Simulation summary

Within DFT (r2SCAN), Cu2InSe2S [Cc, #9] is found to have a resistivity–mean free path product along the worst axis of 33.9 ×10⁻¹⁶ Ω m².

Within DFT (r2SCAN), Hf2Ti3Fe2 [C2/m, #12] is found to have a resistivity–mean free path product along the worst axis of 33.4 ×10⁻¹⁶ Ω m².

Y2NiPd [P21/m, #11] was studied in DFT (r2SCAN), where its resistivity–mean free path product along the worst axis equals 24.0 ×10⁻¹⁶ Ω m².

YSc3Au4 [R-3m] was studied in DFT (r2SCAN), where its resistivity–mean free path product along the worst axis equals 15.0 ×10⁻¹⁶ Ω m².